| Crystal | Space group | Case | Theory | Remark | Result |
|---|---|---|---|---|---|
| Ti3MoCo2Si3 (titanium molybdenum cobalt silicide) | Amm2 | - | DFT (LDA) | doubtful: it includes the strain energy of another functional's geometry | formation energy per atom -0.8 eV atom⁻¹ |
| Al2GaBN4 | I-4 | under 2 GPa | PET-OMat-S (machine-learned potential) | - | volume 9 Å³ per atom |
| PdSiS2Te | C2/m | on the lattice of PdGeS2Te | hybrid DFT (HSE06) | - | calculated band gap Eg 1.9 eV |
| Ag-Zn-Sn compound Ag12ZnSn3 | P4/mmm | - | DFT (r2SCAN) | - | intensity reflection coefficient at 450 nm 59 %; intensity reflection coefficient at 550 nm 75 %; intensity reflection coefficient at 633 nm 86 %; intensity reflection coefficient at 650 nm 87 % |